Computed values

PBE0 run on Hg5BeS3Se3 (space group P3m1) finished: calculated band gap = 0.89 eV
r²SCAN+U run on CuAgRb2F6 (space group #225) finished: magnetic moment per atom = 0.00 Bohr magnetons per atom
SevenNet-l3i5 (machine-learned potential) run on BiIn5Au2Ni2 (space group #156) (remark: doubtful: it relaxed to a cell whose proportions differ from the given one's by over 8%) finished: E_form = -0.09 eV per atom
r²SCAN+rVV10 run on Fm-3m KCl(110) on P-4m2 InGaSb2(100) [zincblende (110)], fit 4 finished: W_sep = 0.529 J/m2, shortest interfacial contact distance = 2.75 Å, interface dipole Δ = -1.57 eV
r2SCAN run on SnRh5YP2 (space group #123) finished: CIE 1976 lightness = 85, CIELAB a* (+ red, − green) = -3, CIELAB b* = 11, C* = 11
r2SCAN run on ordered YIn0.5Ga0.5 (space group #123) finished: elastic stiffness C11 = 97.6 GPa, elastic stiffness C12 = 34.7 GPa, elastic stiffness C13 = 60.5 GPa, elastic stiffness C33 = 79.4 GPa, elastic stiffness C44 = 45.9 GPa, elastic stiffness C66 = 50.5 GPa
HSE06 run on lead tetraborate (space group #31), native B interstitial (remark: further charges may be stable) finished: (3+/2+) thermodynamic transition level above the valence band edge = 3.59 eV, (3+/2+) thermodynamic transition level below the conduction band edge = 2.04 eV, (2+/1+) thermodynamic transition level above the valence band edge = 4.14 eV, (2+/1+) thermodynamic transition level below the conduction band edge = 1.49 eV
r2SCAN run on InPt8Ca3 (space group #160) finished: interband ε2 at 0.5 eV = 68, interband ε2 at 0.75 eV = 48, interband ε2 at 1 eV = 48, interband ε2 at 1.25 eV = 31, interband ε2 at 1.5 eV = 26, interband ε2 at 2 eV = 20